Calculated properties

* Sc<sub>2</sub>TiC<sub>2</sub> (C2/m): PET-OMat-S (machine-learned potential) formation energy -0.54 eV/atom